First-principles data

trigonal In₆P₅N (P31m, no. 157) by r²SCAN -> conventional cell volume (12 atoms) 284.5 Å³
triclinic C₁₅H₁₇FeI₂N₂O₃ (P1̄, no. 2) by r2SCAN+rVV10 -> cell volume V (80 atoms) 868.0 Å³, volume per atom 10.85 Å³
orthorhombic Pb₂GeSSe₂ (Immm, no. 71) by GGA-PBEsol -> volume of the unit cell 304.2 Å³, number of formula units Z 2
tetragonal Bi₂Sc₄O (I4/mmm, no. 139) by GGA-PBEsol -> volume of the unit cell (Z = 2) 282.4 Å³
cubic As₂O₅ (I2₁3, no. 199) by HSE -> cell volume V 609.3 Å³, number of atoms in the cell 28
K3TaSeTe3 (R3m) by PET-OMat-S (machine-learned potential) -> unit cell volume (hexagonal axes) 942.6 Å³, number of formula units Z 3
orthorhombic CoRu₅NbTa (Pmm2, no. 25) by PET-OMat-S (machine-learned potential) -> conventional cell volume (8 atoms) 115.1 Å³
tetragonal ZnMgO₂ (I4̄2d, no. 122) by GGA-PBEsol -> unit cell volume 189.6 Å³, number of formula units Z 4
Al (Fm-3m) by GGA-PBEsol -> unit cell volume 64.74 Å³, number of atoms in the cell 4
Sn3Si (P3m1) by GGA-PBE -> conventional cell volume (4 atoms) 128.5 Å³
monoclinic Cu₂Fe₂Co (P2/m, no. 10) by r²SCAN -> conventional cell volume (Z = 2) 115.8 Å³, volume per atom 11.58 Å³
YFe2NiGa4 (R-3m) by HSE03 -> unit cell volume (hexagonal axes) 390.8 Å³, number of formula units Z 3
rock-salt CdTe (Fm3̄m, no. 225) by GGA-PBEsol -> unit cell volume (8 atoms) 216.5 Å³, volume per atom 27.07 Å³
C40 TaGe₂ by GGA-PBEsol -> volume of the conventional unit cell (Z = 3) 142.6 Å³, volume per atom 15.85 Å³
orthorhombic Ti₃Ge (Cmcm, no. 63) by r2SCAN+D3(BJ)-ATM -> unit cell volume (16 atoms) 252.4 Å³
rutile FeF2 (P42/mnm) by GGA-PBE (remark: not the ground state) -> unit cell volume 75.40 Å³, number of atoms in the cell 6
orthorhombic WB₄ (Immm, no. 71) by GGA-PBEsol -> volume of the unit cell (Z = 2) 84.53 Å³
ScN (Fm-3m) by GGA-PBEsol -> unit cell volume 89.44 Å³, number of atoms in the cell 8
In3Ga5O12 (Cm) by r²SCAN -> cell volume V (40 atoms) 474.8 Å³
rhombohedral GeSi₃ (R3m, no. 160) by LDA -> cell volume (hexagonal axes) 240.8 Å³, number of formula units Z 3, volume per atom 20.06 Å³
H2CdSiO4 (Pm) by MACE-MPA-0 (machine-learned potential) -> conventional cell volume (8 atoms) 68.94 Å³
A15 W by GGA-PBEsol -> cell volume V (8 atoms) 127.7 Å³, volume per atom 15.96 Å³
rhombohedral InSiS₃ (R3̄, no. 148) by r²SCAN -> unit cell volume (hexagonal axes, 30 atoms) 684.0 Å³
WSSe (C2/m) by optPBE-vdW -> volume of the conventional unit cell 242.6 Å³, number of atoms in the cell 12